{"formula": "Mo₂GeSi", "sg": "P-6m2", "xc": "r²SCAN", "total spin moment [μB per formula unit]": 0.00}
{"formula": "orthoferrite TmFeO₃", "xc": "r2SCAN+rVV10", "remark": "in its own antiferromagnetic order; 4f moments left out", "magnetic moment per formula unit [μB]": 0.00}
{"formula": "CsLaSiO₄", "sg": "Pnma", "xc": "r²SCAN", "total magnetic moment [μB/formula unit]": 0.00}
{"formula": "Y₃Si₂ (yttrium silicide)", "sg": "P4/mbm", "xc": "DFT-LDA", "net moment [μB/formula unit]": 0.00}
{"formula": "TlBa2NbO6", "sg": "Fm-3m", "xc": "r²SCAN", "net magnetisation [μB per formula unit]": 0.00}
{"formula": "Fe4CoPt2Ni", "sg": "Cm", "xc": "optB88-vdW", "remark": "another spin order may be lower", "magnetic moment [μB per formula unit]": 13.37}
{"formula": "anatase TiO2", "sg": "I41/amd", "xc": "r2SCANh", "magnetic moment per formula unit [μB]": 0.00}
{"formula": "Rb₂HfF₆ (rubidium hafnium fluoride)", "sg": "P-3m1", "xc": "r2SCAN+rVV10", "net moment per formula unit [μB]": 0.00}
{"formula": "SrS4O13", "sg": "P1", "xc": "r²SCAN", "total magnetic moment [μB per formula unit]": 0.00}
{"formula": "flinkite (Mn₃(AsO₄)(OH)₄)", "xc": "r2SCAN+U", "net moment per formula unit [μB]": 0.00}
{"formula": "Nd₈Ni₄O₁₇ (neodymium nickel oxide)", "sg": "I4₁/amd", "xc": "r2SCAN+U", "remark": "4f moments left out; the magnetic order is undecided", "net magnetic moment [μB per formula unit]": 6.00}
{"formula": "intermetallic LaNi", "sg": "Cmcm", "xc": "r²SCAN", "total spin moment per formula unit [μB]": 0.00}